Computed values

compound & space group & system & functional & remark & result \\
\hline
MgAu$_{2}$ZnAl & P3m1, no. 156 & - & r2SCAN+SOC & - & volume per atom 17.9 Å³ per atom \\
Co$_{2}$HfSi$_{2}$ & I4/mmm, no. 139 & -2% biaxial strain in the (110) plane & WC & - & mean density of states in a window of roughly ±0.2 eV centred on E$_{F}$ 0.522 states/eV per atom \\
Nb2O3 & C2/c & - & r2SCAN + spin-orbit coupling & The undoped crystal's own electrons and holes change the coefficient by 10 μV/K or more up to 10²¹ per cm³ at 300 K, up to 10²¹ at 600 K and up to 10²¹ at 900 K, and the second set's often at heavier doping and lower temperature too. Those values, of which some even have their sign reversed, hang on the overlap, and on giving electrons and holes the same relaxation time. r2SCAN can close a real gap. HSE06 gives these bands no gap & Seebeck coefficient α without doping (third most conductive axis, T = 300 K) 4 μV K⁻¹; Seebeck coefficient α without doping (third most conductive axis, T = 600 K) 9 μV K⁻¹; Seebeck coefficient α without doping (third most conductive axis, T = 900 K) 15 μV K⁻¹ \\
Sr$_{4}$MgV$_{3}$O$_{12}$ & I4/mmm, no. 139 & - & r2SCAN+U & - & m*$_{DOS}$ (electrons) 2.7 m₀; effective density of states at the conduction band edge at 300 K 1.1e+20 cm⁻³; ΔE to next CB (same spin) 0.00 eV; effective hole mass 11 m₀; m*$_{DOS}$,h 13 m₀; hole effective density of states (Nv) at 300 K 1.2e+21 cm⁻³ \\
Ti2SnSSe5 & P3m1 & on the lattice of Hf2SnSSe5 & r2SCAN+D3(BJ) & - & minimum optical phonon frequency ω$_{min}$ at the Γ point (imaginary modes negative) 14.18 cm⁻¹ \\
Ba$_{2}$Sb$_{2}$Te$_{5}$ & P2$_{1}$/c, no. 14 & no spin & HSEsol & - & theoretical energy gap 0.97 eV \\
TiK₂RbBr₆ & P1, #1 & - & r2SCAN+U+rVV10 & - & local magnetic moment on Ti 0.89 μB \\
C$_{7}$H$_{7}$ClCoN$_{2}$O$_{4}$ & C2/c, no. 15 & - & r2SCAN+rVV10 & - & elastic modulus c$_{46}$ 1.3 GPa \\
Y$_{8}$Si$_{3}$AsTe$_{3}$ & R-3m, no. 166 & - & r2SCAN+rVV10 & - & enthalpy of formation -1.25 eV atom⁻¹ \\
manganotantalite (manganese(II) tantalate) & - & at 600 K & r2SCAN+U & - & cubic anharmonic force as a percentage of the harmonic force at classical thermal displacements 21; 4ph percentage of the scattering rate of heat-carrying modes 7; percent of lattice heat conduction due to interband phonon tunneling 23 \\
RbGeVSe$_{3}$ & P2$_{1}$/m, no. 11 & - & r2SCAN + spin-orbit coupling & - & spin contribution to the magnetization 0.15 T \\
SrCaPd4In2 & P-6m2 & - & r²SCAN & metallic, and in good metals electrons carry most of the heat & K/μ 1.95; P-wave velocity V$_{P}$ 3.56 km s⁻¹; shear sound velocity 1.96 km s⁻¹; mean acoustic wave velocity 2.19 km s⁻¹; Θ$_{D}$ 232 K; minimum lattice contribution to the thermal conductivity 0.53 W/(m K) \\